VO (vanadium monoxide) (space group R3m) | r2SCAN+U | saturation magnetisation μ_0M_s 0.00 T | energy change from FM to the most stable non-FM ordering -384 meV per magnetic atom
CrRuBr6 (space group P2/m) | r2SCAN+U+rVV10 | saturation magnetisation μ_0M_s 0.00 T | energy change from FM to the most stable non-FM ordering -6 meV per magnetic atom
CoO (cobalt(II) oxide) (space group P63/mmc) | r2SCAN+U | saturation magnetisation μ_0M_s 0.00 T
LiMoO2 (space group R-3m) | r2SCAN+U | saturation magnetisation μ_0M_s 0.00 T | energy change from FM to the most stable non-FM ordering -229 meV per magnetic atom
WCl4 (tungsten tetrachloride) (space group P-1) | r2SCAN+U+rVV10 (remark: the magnetic order is undecided) | saturation magnetisation μ_0M_s 0.19 T | energy change from FM to the most stable non-FM ordering 1 meV per magnetic atom
Y5Sn3 (space group P63/mcm) | DFT-r2SCAN | saturation magnetisation μ_0M_s 0.02 T | absolute spin polarisation at the Fermi level 1 % | energy change from FM to the most stable non-FM ordering 0.0 meV per magnetic atom
MnVO3 (space group Cc) | r2SCAN+U | saturation magnetisation μ_0M_s 0.00 T | energy change from FM to the most stable non-FM ordering -8 meV per magnetic atom